First-principles data

| crystal | symmetry | case | theory | remark | result |
|---|---|---|---|---|---|
| AmTiSiO₅ | Cc, no. 9 | - | r²SCAN+U shifted to the HSE06 gap | - | computed excess of the optical onset over the energy gap 0.03 eV; direct absorption onset at α = 10 μm⁻¹ 1.10 eV; direct contribution to the absorption coefficient at 589 nm 2.1 per μm; limiting efficiency of a 0.5-micrometre-thick solar cell based on the direct absorption spectrum 24.0 % |
| TmMgSn | I4/mmm, no. 139 | - | r2SCAN | - | electron population outside the atomic regions per formula unit 0.07 |
| KBi | P2₁/c, no. 14 | - | r²SCAN shifted to the HSE06 gap+SOC | - | computed excess of the optical onset over the energy gap 0.05 eV; direct absorption onset at α = 10 μm⁻¹ 0.94 eV; direct contribution to the absorption coefficient at 589 nm 41 per μm; limiting efficiency of a 0.5-micrometre-thick solar cell based on the direct absorption spectrum 19.5 % |
| Na₄(BrO₃)(ClO₃)₃ | R3, no. 146 | - | r2SCAN | - | E_f -0.70 eV atom⁻¹ |
| KAsTeO₆ | P312, no. 149 | - | r2SCAN | - | computed band-gap energy 3.77 eV |
| CeRh₂Si₂ | I4/mmm, no. 139 | - | r2SCAN | - | average net Bader charge per Ce atom 1.56 e; average net Bader charge per Rh atom -0.96 e; average net Bader charge per Si atom 0.17 e |
| CsLuS₂ | P6₃/mmc, no. 194 | - | r²SCAN+rVV10 | - | basal-plane hole effective mass 0.75 m₀; m_h* (∥ c) 11 m₀ |
| AcMgPtZn₂ | Imm2, no. 44 | - | r2SCAN | - | width of the photon-energy range with hyperbolic dispersion 0.00 eV; interband ε_2 averaged over 800–2500 nm 47 |
| LaMgZn | P6̄2m, no. 189 | - | r2SCAN | metallic, and in good metals electrons carry most of the heat | K/G 2.08; longitudinal wave velocity 3.83 km s⁻¹; shear wave velocity 2.07 km s⁻¹; mean sound velocity v_m 2.32 km s⁻¹; Debye characteristic temperature 235 K; theoretical minimum κ_L 0.52 W/(m·K) |
| RbK₂AsO₄ | I4̄2m, no. 121 | - | r2SCAN | - | As 4p orbital occupancy per atom 1.2; As 4p-band center vs. VBM (occupied states) -3.62 eV; O 2p orbital occupancy per atom 5.1; O 2p-band center vs. VBM (occupied states) -1.39 eV |
| InₓGa₁₋ₓSb (x = 0.4375)/AlₓGa₁₋ₓSb (x = 0.1875) heterostructure, coherently strained to (001)-oriented In₀.₂₅Al₀.₇₅Sb | - | - | HSE06+SOC | - | conduction band offset E_c(Al₀.₁₈₇₅Ga₀.₈₁₂₅Sb) − E_c(In₀.₄₃₇₅Ga₀.₅₆₂₅Sb) 0.197 eV; valence band offset E_v(In₀.₄₃₇₅Ga₀.₅₆₂₅Sb) − E_v(Al₀.₁₈₇₅Ga₀.₈₁₂₅Sb) 0.0343 eV; computed band gap of In₀.₄₃₇₅Ga₀.₅₆₂₅Sb 0.256 eV; computed band gap of Al₀.₁₈₇₅Ga₀.₈₁₂₅Sb 0.488 eV |
| wurtzite aluminum nitride | P6₃mc, no. 186 | Sn_Al center | PBE0 | - | transition level ε(+1/−1) measured from the VBM 4.91 eV |
| scheelite-type silver periodate | - | holes in the valence band | HSE06+SOC | - | S at carrier concentration 1e+18 cm⁻³ and T = 600 K 800 μV K⁻¹; S at carrier concentration 1e+19 cm⁻³ and T = 600 K 602 μV K⁻¹; S at carrier concentration 1e+20 cm⁻³ and T = 600 K 404 μV K⁻¹; S at carrier concentration 1e+21 cm⁻³ and T = 600 K 206 μV K⁻¹ |
| mooihoekite (Cu₉Fe₉S₁₆) | - | - | r2SCAN | - | Im ε_inter at ħω = 0.5 eV 6.4; Im ε_inter at ħω = 0.75 eV 5.9; Im ε_inter at ħω = 1 eV 5.5; Im ε_inter at ħω = 1.25 eV 12; Im ε_inter at ħω = 1.5 eV 14; Im ε_inter at ħω = 2 eV 17 |
| VNiPt | Pmmm | - | r2SCAN | - | CIE L* 84; CIELAB red-green coordinate a* 0.00; b* value -2; chroma (C*_ab) 2 |
| Sr₃Cu₄ | Cmcm, no. 63 | - | r2SCAN | metallic, and in good metals electrons carry most of the heat | K/G 2.19; longitudinal wave velocity 3.53 km s⁻¹; shear wave velocity 1.88 km s⁻¹; mean sound velocity v_m 2.10 km s⁻¹; Debye characteristic temperature 216 K; theoretical minimum κ_L 0.48 W/(m·K) |
| Na2MgPb | P63/mmc | - | r2SCAN | - | Pb 6s orbital occupancy per atom 1.7; centroid of the occupied Pb 6s PDOS (E_F = 0) -8.52 eV; Pb 6p orbital occupancy per atom 4.3; centroid of the occupied Pb 6p PDOS (E_F = 0) -1.58 eV |
| phenanthrene (C₁₄H₁₀) | - | - | SOGGA | - | computed E_g (direct) 2.877 eV |
| CsTlHg₂Se₄ | I222, no. 23 | - | r²SCAN+rVV10 | - | K/G 2.06; longitudinal wave velocity 2.15 km s⁻¹; shear wave velocity 1.17 km s⁻¹; mean sound velocity v_m 1.30 km s⁻¹; Debye characteristic temperature 120 K; theoretical minimum κ_L 0.24 W/(m·K) |
| Na₂ZnSnSTe₃ | Cm, no. 8 | - | HSE06 | - | computed E_g (direct) 1.004 eV |
| ScAl2N3 | P3m1 | neutral Sc vacancy (site 2 of 2), 48-atom cell, from the pure elements | PBEsol | - | formation energy 9.76 eV |
| NaY₃SiS₇ | P6₃, no. 173 | - | r2SCAN | signs depend on the cell's orientation | d14 -2.6 pC/N; d15 -5.1 pC/N; d31 -21.4 pC/N; d33 56.2 pC/N |
| SnSe(010) (Cmcm) grown on RuSb₂(101) (Pnnm) | - | - | r²SCAN+rVV10 | - | work of interfacial separation 0.86 J/m2; shortest nearest-neighbor distance across the interface 2.61 Å; interfacial dipole -0.74 eV |
| Ge₂O₃F₂ | P1̄, no. 2 | - | r2SCAN | - | Ge 4s orbital occupancy per atom 0.6; Ge 4s-band center vs. VBM (occupied states) -8.71 eV; Ge 4p orbital occupancy per atom 0.9; Ge 4p-band center vs. VBM (occupied states) -5.68 eV; O 2p orbital occupancy per atom 5.0; O 2p-band center vs. VBM (occupied states) -3.18 eV |